First-principles data

When tantalum monophosphide in I4₁md is calculated with PBEsol, the cell volume V is 123.8 Å³, the number of atoms in the cell is 8 and the volume per atom is 15.47 Å³. When WMoN in I4̄m2 is calculated with r2SCAN, the conventional cell volume is 144.6 Å³ and the number of formula units Z is 4. When Ga5P3AsSb in R3m is calculated with r2SCAN, the volume of the conventional unit cell (hexagonal axes) is 670.7 Å³ and the number of formula units Z is 3. When Th3P4-type U₃As₄ is calculated with r²SCAN+rVV10, the unit-cell volume (Z = 4) is 628.3 Å³. We ran PBE on In₃P₂As in I4̄m2 and found that its unit cell volume is 327.4 Å³ and its number of atoms in the cell is 12. When HfPtAl in F4̄3m is calculated with r2SCAN, the cell volume is 237.4 Å³, the number of atoms in the cell is 12 and the volume per atom is 19.78 Å³. We ran r²SCAN+D3(BJ)-ATM on MgZnO2 in R3m and found that its conventional cell volume (hexagonal axes) is 140.6 Å³ and its number of formula units Z is 3. When ScMn₂B₂ in I4/mmm is calculated with r2SCAN, the unit cell volume is 109.9 Å³, the number of atoms in the cell is 10 and the volume per atom is 10.99 Å³. When thallium selenide iodide in P4/mnc is calculated with vdW-DF2, the unit cell volume is 966.7 Å³ and the number of formula units Z is 2. When GaBNP in P3m1 is calculated with optB88-vdW, the conventional cell volume is 48.94 Å³ and the number of atoms in the cell is 4. We ran r²SCANh on Li₃Mo₄O₅N₃ in P6₃mc and found that its cell volume V is 291.0 Å³, its number of formula units Z is 2 and its volume per atom is 9.700 Å³. We ran PBE on Co₃Fe in Pm3̄m and found that its cell volume is 44.58 Å³ and its number of atoms in the cell is 4. We ran AM05 on Ni₃InSi₂ in P6/mmm and found that its volume of the unit cell is 81.81 Å³ and its number of formula units Z is 1. We ran r2SCAN on tetragonal silicon(IV) sulfide in I4̄2d and found that its unit-cell volume is 267.4 Å³ and its number of atoms in the cell is 12. We ran r²SCAN+rVV10 on BF2 in Fm-3m and found that its unit cell volume is 108.5 Å³ and its number of atoms in the cell is 12. When InGa2AlSb4 in R3m is calculated with r2SCAN, the unit cell volume (hexagonal axes, 24 atoms) is 733.2 Å³ and the volume per atom is 30.55 Å³. We ran PBEsol on SnSi₃C₄ in P4̄3m and found that its volume of the conventional unit cell is 92.53 Å³, its number of formula units Z is 1 and its volume per atom is 11.57 Å³. We ran r2SCAN on CaAu5In2 in Immm and found that its unit cell volume (Z = 2) is 348.0 Å³. We ran PET-MAD-S 1.6+D3(BJ) (machine-learned potential) on zinc-blende InP in F-43m and found that its unit cell volume is 202.9 Å³ and its number of formula units Z is 4. When TaPtTe₃ in C2/m is calculated with r²SCAN+rVV10, the volume of the conventional unit cell is 2182 Å³ and the number of formula units Z is 16. When PtPb in P6₃/mmc is calculated with r²SCAN-L, the cell volume V (4 atoms) is 92.36 Å³ and the volume per atom is 23.09 Å³. We ran r²SCAN+rVV10 on VZn₅Pt₃ in Imm2 and found that its unit cell volume (Z = 2) is 252.6 Å³ and its volume per atom is 14.03 Å³. We ran PBEsol on Nb₈Ni₂SnSi in P422 and found that its conventional cell volume is 197.6 Å³ and its number of formula units Z is 1. We ran r2SCAN on hexagonal WC in P-6m2 and found that its unit-cell volume is 20.80 Å³, its number of atoms in the cell is 2 and its volume per atom is 10.40 Å³. When titanium trisulphide in P2₁/m is calculated with r²SCAN+rVV10, the unit cell volume is 148.5 Å³ and the number of formula units Z is 2. When TaFeIr₂ in I4̄m2 is calculated with HSE12s (remark: not the ground state), the cell volume V (Z = 2) is 117.9 Å³ and the volume per atom is 14.74 Å³. We ran r2SCAN on BeB₆C in C2/m and found that its volume of the conventional unit cell (32 atoms) is 226.2 Å³. We ran MACE-MPA-0 (machine-learned potential) on Li₂TaNbO₆ in C2 and found that its unit cell volume is 252.9 Å³ and its number of formula units Z is 2. When Mg₂CuAlS₄ in I4̄2m is calculated with MACE-MPA-0 (machine-learned potential), the unit cell volume is 334.9 Å³ and the number of atoms in the cell is 16. We ran PBEsol on Sn3SeTe2 in Immm and found that its unit-cell volume is 353.8 Å³, its number of formula units Z is 2 and its volume per atom is 29.48 Å³. When NiAg₂Cu₅ in Cm is calculated with SevenNet-l3i5 (machine-learned potential), the unit cell volume (Z = 2) is 215.1 Å³. We ran AFQMC on aluminium antimonide and found that its conventional cell volume (8 atoms) is 231.1 Å³ and its volume per atom is 28.89 Å³.